Computed values

Pt(111)/Ba₃MgNb₂O₉(0001) stack by r2SCAN+rVV10 → shortest interatomic distance across the interface 2.19 Å, interface dipole 3.39 eV
P2/c Lu2WO6(100) on F-43m BeSe(110) by r2SCAN+rVV10 → shortest interatomic distance across the interface 1.53 Å
CuSe₂(010)/La₂SiO₅(10-1) stack by r2SCAN+rVV10 → shortest interatomic distance across the interface 2.82 Å, interface dipole 0.11 eV
CoSi₂(110)/TaRuSb(110) stack by r2SCAN+rVV10 → shortest interatomic distance across the interface 2.43 Å, interface dipole 1.00 eV